Within r2SCAN meta-GGA, NbPd₄Au [#12] is found to have an energy above the convex hull of 83 meV per atom, an atomization energy per atom of 4.64 eV/atom, a density of states at the Fermi energy of 0.77 per eV per atom, a γ_band of 10.92 mJ/(mol K²), a crystal density of 12.7 g/cm3 and a spin-orbit-corrected formation energy per atom of -0.275 eV/atom.
VMoRu₂ [#123] was studied in r2SCAN meta-GGA, where its energy above the convex hull equals 80 meV per atom, its atomization energy per atom equals 5.84 eV/atom, its density of states at the Fermi energy equals 0.54 per eV per atom, its γ_band equals 5.08 mJ/(mol K²) and its crystal density equals 10.32 g/cm3.
Mg₂Ni₃IrSi₄ [#115] was studied in r2SCAN meta-GGA, where its energy above the convex hull equals 54 meV per atom, its atomization energy per atom equals 4.81 eV/atom, its density of states at the Fermi energy equals 0.31 per eV per atom, its γ_band equals 7.4 mJ/(mol K²), its crystal density equals 6.26 g/cm3 and its spin-orbit-corrected formation energy per atom equals -0.488 eV/atom.
CoNi [C2] was studied in r2SCAN meta-GGA, where its energy above the convex hull equals 34 meV per atom, its atomization energy per atom equals 4.68 eV/atom, its density of states at the Fermi energy equals 0.92 per eV per atom, its γ_band equals 4.32 mJ/(mol K²) and its crystal density equals 9.22 g/cm3.
ZnGa₄Al₇ [#164] was studied in r2SCAN meta-GGA, where its energy above the convex hull equals 69 meV per atom, its atomization energy per atom equals 3.10 eV/atom, its density of states at the Fermi energy equals 0.34 per eV per atom, its γ_band equals 9.7 mJ/(mol K²) and its crystal density equals 4.56 g/cm3.
Within r2SCAN meta-GGA, LaAu₂As₂ [#63] is found to have an energy above the convex hull of 41 meV per atom, an atomization energy per atom of 4.01 eV/atom, a density of states at the Fermi energy of 0.33 per eV per atom, a γ_band of 3.95 mJ/(mol K²), a crystal density of 10.54 g/cm3 and a spin-orbit-corrected formation energy per atom of -0.713 eV/atom.
Within r2SCAN meta-GGA, Hf₂ZrAlN [#63] is found to have an energy above the convex hull of 1 meV per atom, an atomization energy per atom of 6.42 eV/atom, a density of states at the Fermi energy of 0.47 per eV per atom, a γ_band of 5.55 mJ/(mol K²), a crystal density of 9.62 g/cm3 and a spin-orbit-corrected formation energy per atom of -1.067 eV/atom.
Ba3Pt4In7 [C2/m] was studied in r2SCAN meta-GGA, where its energy above the convex hull equals 60 meV per atom, its atomization energy per atom equals 3.97 eV/atom, its density of states at the Fermi energy equals 0.41 per eV per atom, its γ_band equals 13.6 mJ/(mol K²), its crystal density equals 9.43 g/cm3 and its spin-orbit-corrected formation energy per atom equals -0.691 eV/atom.
MgNi2P [Pnma] was studied in r2SCAN meta-GGA, where its energy above the convex hull equals 0.0 meV per atom, its atomization energy per atom equals 4.18 eV/atom, its density of states at the Fermi energy equals 0.35 per eV per atom, its γ_band equals 3.32 mJ/(mol K²) and its crystal density equals 5.71 g/cm3.
Nb₁₄VRu [#123] was studied in r2SCAN meta-GGA, where its energy above the convex hull equals 17 meV per atom, its atomization energy per atom equals 6.38 eV/atom, its density of states at the Fermi energy equals 1.09 per eV per atom, its γ_band equals 41.0 mJ/(mol K²) and its crystal density equals 8.65 g/cm3.
Within r2SCAN meta-GGA, V₆WAl [#38] is found to have an energy above the convex hull of 48 meV per atom, an atomization energy per atom of 5.06 eV/atom, a density of states at the Fermi energy of 1.21 per eV per atom, a γ_band of 22.72 mJ/(mol K²), a crystal density of 7.79 g/cm3 and a spin-orbit-corrected formation energy per atom of -0.112 eV/atom.
ZrRu₄Sn₃ [#139] was studied in r2SCAN meta-GGA, where its energy above the convex hull equals 34 meV per atom, its atomization energy per atom equals 5.44 eV/atom, its density of states at the Fermi energy equals 0.23 per eV per atom, its γ_band equals 4.40 mJ/(mol K²), its crystal density equals 10.7 g/cm3 and its spin-orbit-corrected formation energy per atom equals -0.352 eV/atom.
La3Ir2In4 [P-6] was studied in r2SCAN meta-GGA, where its energy above the convex hull equals 1 meV per atom, its atomization energy per atom equals 4.71 eV/atom, its density of states at the Fermi energy equals 0.54 per eV per atom, its γ_band equals 11.43 mJ/(mol K²), its crystal density equals 9.31 g/cm3 and its spin-orbit-corrected formation energy per atom equals -0.741 eV/atom.
Within r2SCAN meta-GGA, SrAlSi2 [Pnma] is found to have an energy above the convex hull of 89 meV per atom, an atomization energy per atom of 3.97 eV/atom, a density of states at the Fermi energy of 0.21 per eV per atom, a γ_band of 1.92 mJ/(mol K²) and a crystal density of 3.24 g/cm3.
Within r2SCAN meta-GGA, Ba₃CaCu [#221] is found to have an energy above the convex hull of 107 meV per atom, an atomization energy per atom of 2.35 eV/atom, a density of states at the Fermi energy of 0.76 per eV per atom, a γ_band of 8.95 mJ/(mol K²) and a crystal density of 3.29 g/cm3.
Within r2SCAN meta-GGA, ScHf2B6 [P6/mmm] is found to have an energy above the convex hull of 0.0 meV per atom, an atomization energy per atom of 7.02 eV/atom, a density of states at the Fermi energy of 0.15 per eV per atom, a γ_band of 3.24 mJ/(mol K²), a crystal density of 8.69 g/cm3 and a spin-orbit-corrected formation energy per atom of -1.035 eV/atom.